{"compound": "TiAg", "space_group": "Pm-3m", "method": "DFT (r2SCAN)", "magnetization M [μ_B/atom]": 0.59}